optB88-vdW gives ZrV$_2$C$_2$ (No. 166) a mean density of states in a window of roughly ±0.2 eV centred on E$_F$ of 0.450 states/eV per atom.

r2SCAN with HSE06 band edges predicts that F on S's site in RuSbS (P21/c) has a ZPL energy for hole capture by the -1 charge state of 0.89 eV, a reorganisation energy λ for hole capture by a centre of charge -1 of 0.22 eV, a ⟨ħω⟩ (h⁺ capture, initial q = -1) of 26 meV, a lower bound on the electron–phonon coupling strength (Huang–Rhys S) for hole capture at defect charge -1 of 8.5, a classical energy barrier for hole capture by multiphonon emission at charge -1 of 0.49 eV and an emission maximum assuming radiative hole capture by a center of charge -1 of 0.66 eV.

DFT (r2SCAN) gives CaIrIn (No. 189) an EFG V$_{zz}$ (Ca) of -1.18 ×10²¹ V/m², a η of the EFG at Ca of 0.65, a Ca quadrupolar coupling magnitude of 1.17 MHz, a frequency of the uppermost Ca NQR line of 0.239 MHz, an EFG V$_{zz}$ (In) of -2.47 ×10²¹ V/m² and a η of the EFG at In of 0.31.

r2SCAN+U predicts that NaNi(SO$_4$)F·2H$_2$O (No. 11) has a shear modulus of 24.9 GPa, a modulus of elasticity in tension of 64.1 GPa, a Poisson's coefficient ν of 0.29, a density of 2.90 g/cm³, a hydrostatic bulk modulus of 47.9 GPa and a universal anisotropy index (5G_V/G$_R$ + K$_V$/K$_R$ − 6) of 0.72.